First-principles data

Formula  Symmetry  Functional  Electron DOS mass mde [m_0]  Conduction-band effective DOS at 300 K [cm⁻³]  E(next same-spin CB) − E(lowest CB) [eV]  Energy of the opposite-spin conduction band minimum above the CBM [eV]  Hole effective mass [m_0]  Effective hole mass for density of states calculations [m_0]
Br6 Cd1 Cr1 Cs2  I4/mmm, No. 139  r2SCAN+U+rVV10  0.56  1e+19  2.77  0.94  1.5  1.5